Computed values

ferroelectric orthorhombic ZrO$_{2}$, temperature: 600; Boltzmann equation in r2SCAN; average lattice thermal conductivity at 600 K (r2SCAN): 4.7 W/(m K)
MgTiN2 (R-3m); r2SCAN+rVV10; total magnetic moment per atom: 0.00 μ_B/atom
NaCl-type LiI, uniaxially strained by +1% along [001]; PBE0; calculated electronic band gap: 5.98 eV [experimental value: unstrained LiI (rock salt, Fm-3m): band gap 6.1 eV (mostly low-temperature values)]
zinc-blende AgBr; DFT-PBEsol; G$_{H}$: 3.94 GPa; Young's modulus E in the Hill approximation: 11.42 GPa; single-crystal elastic constant C11: 39.24 GPa; single-crystal elastic constant C12: 35.53 GPa; single-crystal elastic constant C44: 6.50 GPa [experimental value: AgBr (Fm-3m): Young's modulus 25.3 GPa; AgBr (rock salt, Fm-3m): shear modulus 8.89 GPa (298 K, Hill average of single-crystal constants, ultrasonic pulse)]
K3AuHg2Pb2 (C2/m); DFT-HSE06; calculated direct band gap: 0.17 eV
CsAuS (Cmcm); DFT-r2SCAN; pressure derivative of the average refractive index (dn/dP): 55.94 10⁻³ per GPa; max. stress optical coefficient (SOC): 49.92 per TPa; highest AO figure of merit for longitudinal acoustic waves: 168.37 10⁻¹⁵ s³/kg; maximum n⁷p²/(ρv) for Brillouin scattering: 1280.2 10⁻⁹ m² s/kg
Ba$_{3}$Pt$_{3}$F$_{16}$ (P$\bar{1}$); DFT-r2SCAN; calculated electronic band gap: 1.62 eV
Zr2Ag2Tl (I4/mmm); DFT-r2SCAN; planar-surface α$_{s}$: 42 %; −ε′/ε″ (300 nm): 0.00; reflectance at 300 nm: 39 %; luminous transmittance in daylight (10 nm film): 26 %; reflectance difference between polarizations at 300 nm: 2 points; ratio of the second-largest to the largest principal plasma energy: 1
Ca2TiSi3O10 (P-1); DFT-r2SCAN (remark: without LO-TO splitting); highest optical phonon frequency at Γ: 1008 cm-1
Ti$_{2}$CN (P4/mmm); DFT-r2SCAN (remark: doubtful: it includes the strain energy of another functional's geometry); energy relative to the composition-weighted average of TiC and TiN in their Fm$\bar{3}$m forms: -41.11 meV atom⁻¹
L12 ScPt$_{3}$, uniaxially strained by +1.5% along [001]; PET-MAD-S 1.6 (machine-learned potential); lowest optical phonon frequency at Γ (imaginary shown as negative): 112.3 cm-1
CdBeSSe (P3m1); DFT (LDA); hole effective mass (harmonic mean over directions): 0.446 mₑ; G$_{H}$: 28.68 GPa; Young's modulus E in the Hill approximation: 75.76 GPa; single-crystal elastic constant C11: 100.2 GPa; single-crystal elastic constant C12: 47.72 GPa
PtInI$_{7}$ (P$\bar{1}$); r2SCAN+rVV10; formation energy from the elements: -0.31 eV per atom
I-Cu$_{2}$WSe$_{4}$; r2SCAN+rVV10; mass density: 6.33 g/cc; cohesive energy: 4.29 eV per atom
Cd$_{2}$CoVO$_{5}$ (Cc); DFT-r2SCAN; mass density: 6.38 g/cc; E$_{hull}$ (compound itself excluded from the hull): 101 meV atom⁻¹; cohesive energy: 4.50 eV per atom
Nd$_{2}$WO$_{6}$ (P2$_{1}$2$_{1}$2$_{1}$); DFT-r2SCAN (remark: 4f moments left out); total magnetic moment per atom: 0.00 μ_B/atom